In(TeO3)Br (P21/c)
functional: HSE06 hybrid DFT
calculated single-layer band gap: 4.61 eV

I1 O3 Sc1 Sr2 (#129)
functional: HSE06 hybrid DFT
calculated single-layer band gap: 5.07 eV

Cr1 F2 S6 (#12)
functional: HSE06 hybrid DFT
calculated single-layer band gap: 1.97 eV

ZrGeTeSe3 (Cmc21)
functional: HSE06 hybrid DFT
calculated single-layer band gap: 1.55 eV

bismuth iodide (BiI$_{3}$) (#148)
functional: r2SCAN+rVV10
calculated single-layer band gap: 2.91 eV
calculated minimum vertical band gap of the free-standing layer: 3.06 eV
calculated monolayer band gap with spin-orbit coupling: 1.73 eV

Al1 Cu1 Sr2 (#160)
functional: r2SCAN+rVV10
calculated single-layer band gap: 0.00 eV

I6 Mg2 Sr1 (#12)
functional: HSE06 hybrid DFT
calculated single-layer band gap: 4.62 eV

C7H14AgF3O3S4Si (P21)
functional: HSE06 hybrid DFT
calculated single-layer band gap: 4.64 eV

C$_{14}$H$_{15}$O$_{22}$S$_{4}$Sc$_{3}$ (#2)
functional: r2SCAN+rVV10
calculated single-layer band gap: 3.78 eV
calculated minimum vertical band gap of the free-standing layer: 3.80 eV

In1 S1 Se1 Y1 (#160)
functional: r2SCAN+rVV10
calculated single-layer band gap: 2.25 eV
calculated minimum vertical band gap of the free-standing layer: 2.60 eV

gallium monosulfide (GaS) (#194)
functional: r2SCAN+rVV10
calculated single-layer band gap: 2.80 eV
calculated minimum vertical band gap of the free-standing layer: 3.25 eV

MnP2S6 (C2)
functional: HSE06 hybrid DFT
calculated single-layer band gap: 1.13 eV

arsenic(II) sulfide (AsS) (#60)
functional: HSE06 hybrid DFT
calculated single-layer band gap: 2.19 eV

tin(II) diphosphate (Sn$_{2}$P$_{2}$O$_{7}$) (#15)
functional: HSE06 hybrid DFT
calculated single-layer band gap: 5.32 eV

Cd1 F4 In2 (#139)
functional: HSE06 hybrid DFT
calculated single-layer band gap: 2.59 eV

vanadium trichloride (VCl$_{3}$) (#2)
functional: HSE06 hybrid DFT
calculated single-layer band gap: 2.90 eV

Am1 Br6 Li2 (#162)
functional: HSE06 hybrid DFT
calculated single-layer band gap: 1.29 eV

Na2TiCl6 (R-3)
functional: HSE06 hybrid DFT
calculated single-layer band gap: 3.79 eV